DFT results

r²SCAN+U run on tetragonal CuFeLi₂O₄ in I4̄m2, No. 119 finished: net magnetic moment per formula unit = 0.00 μB
r2SCAN meta-GGA run on Ti4NbO5 in P4/mmm finished: magnetic moment = 0.00 μB/formula unit
r2SCAN meta-GGA run on LaScO3 in R3c finished: magnetic moment = 0.00 μB per formula unit
PBE+U run on NaLuMn2O6 in Pmn21 (remark: another spin order may be lower) finished: net magnetic moment = 6.0 μB per formula unit
r2SCAN meta-GGA run on tetragonal Cu₄Mg₅Ni in P4/mmm, No. 123 finished: magnetic moment = 0.27 μB/formula unit
r2SCAN meta-GGA run on VFe2Pt9 in P4/mmm finished: magnetic moment = 0.00 μB per formula unit
r²SCAN+rVV10 run on o-hafnium oxide in Pca2₁, No. 29 finished: total magnetic moment per formula unit = 0.00 μB
r²SCAN+rVV10 run on monoclinic GeLaO₆P in P2₁, No. 4 finished: net moment per formula unit = 0.00 μB
WC run on MnNiZn4Cd2 in P4/mmm (remark: another spin order may be lower) finished: net moment per formula unit = 3.15 μB
r2SCAN meta-GGA run on monoclinic As₄Mo₃S₆Se₂Si₄ in Cm, No. 8 finished: total magnetic moment = 0.00 μB/formula unit
r2SCAN meta-GGA run on rhombohedral GeO₆SnZn₂ in R3, No. 146 finished: magnetic moment per formula unit = 0.00 μB
r2SCAN meta-GGA run on hexagonal PtSb₂Y₆ in P6̄2m, No. 189 finished: magnetic moment = 4.32 μB per formula unit
r2SCAN meta-GGA run on MnPt4Cu3 in I4/mmm finished: net magnetic moment = 0.00 μB per formula unit
r²SCAN+rVV10 run on rhombohedral Al₄Co₂Ru in R3m, No. 160 (remark: another spin order may be lower) finished: total magnetic moment per formula unit = 3.20 μB
r2SCAN meta-GGA run on PbIrF6 in R-3 (remark: another spin order may be lower) finished: net moment = 1.00 μB per formula unit
DFT (PBEsol) run on HfTiCr2N4 in P2/m (remark: another spin order may be lower) finished: magnetic moment per formula unit = 4.08 μB
r²SCANh run on monoclinic CaK₂Te₄Zn₂ in C2/m, No. 12 finished: net magnetic moment = 0.00 μB per formula unit
r2SCAN meta-GGA run on ScZrAsP in P4/mmm finished: magnetic moment per formula unit = 0.00 μB
r²SCAN+rVV10 run on Na3LiPd2H12 in P-4m2 finished: magnetic moment per formula unit = 0.00 μB
r2SCAN meta-GGA run on MnAl6 in Cmcm finished: magnetic moment = 0.00 μB per formula unit
r2SCAN meta-GGA run on Fe4RhPt4B in P1 finished: total magnetic moment = 13.74 μB/formula unit
r2SCAN meta-GGA run on tetragonal N₅Pa₄Te₃ in I4/mmm, No. 139 finished: magnetic moment per formula unit = 0.00 μB
DFT (PBEsol) run on ThCr2Si2-type As₂CeNi₂ finished: net moment = 0.22 μB per formula unit
r²SCAN+U run on triclinic CrFe₂O₆Sb in P1, No. 1 finished: net magnetic moment = 5.0 μB per formula unit